DFT results

- Ni₃Ga on ZnSe(001): r2SCAN with HSE06 band edges (remark: this method failed its lab check) electron barrier height 1.24 eV, hole barrier height 1.05 eV
- P4/mbm Ta3B2(100) on P63/mmc LaSeF(10-10): r2SCAN+rVV10 with HSE06 band edges (remark: this method failed a lab check: a barrier's change between two metals on one substrate) electron barrier height -0.0388 eV, hole barrier height 2.49 eV
- orthorhombic Co₂Si(001) contact on monoclinic Nb₂O₅(100): r2SCAN+rVV10 with HSE06 band edges (remark: this method failed a lab check: a barrier's change between two metals on one substrate) electron barrier height 0.270 eV, hole barrier height 3.84 eV
- ZrB₂ on Si(111): r2SCAN with HSE06 band edges (remark: this method failed its lab check) electron barrier height 0.28 eV, hole barrier height 0.84 eV
- Er₃Si₅ on AlN(0001): r2SCAN with HSE06 band edges (remark: this method failed its lab check; 4f levels left out) electron barrier height 2.78 eV, hole barrier height 2.83 eV
- V₃Pt on GaN(0001): r2SCAN with HSE06 band edges (remark: this method failed its lab check) electron barrier height 0.54 eV, hole barrier height 2.61 eV
- hexagonal TaSi₂(0001) contact on cubic InAs(110): r2SCAN+rVV10 with HSE06 band edges (remark: this method failed a lab check: a barrier's change between two metals on one substrate) electron barrier height -0.50 eV, hole barrier height 0.80 eV
- YCu₅ on 6H-SiC(0001̄): r2SCAN with HSE06 band edges (remark: this method failed its lab check) electron barrier height 1.92 eV, hole barrier height 0.99 eV